AgPbBr3 [R3c], (01-15) surface | r2SCAN+rVV10 | surface formation energy: 0.3 J m⁻²
Gd2HfN3 [P-3m1] | r2SCAN | absorption cross section per particle volume (C_abs/V) for a small sphere immersed in water, 400 to 700 nm: 11 μm²/μm³ | absorption cross section per particle volume (C_abs/V) for a small sphere immersed in water, 700 to 1350 nm: 30 μm²/μm³
AlMg2CuSe4 [I-42m, tetragonal] | r2SCAN (remark: signs depend on the cell's orientation) | piezoelectric charge constant (d14): -7.2 pC/N | piezoelectric charge constant (d36): -3.4 pC/N
Pd4TiZr2As4 [Pm, monoclinic] | r2SCAN | N(EF): 0.15 per eV per atom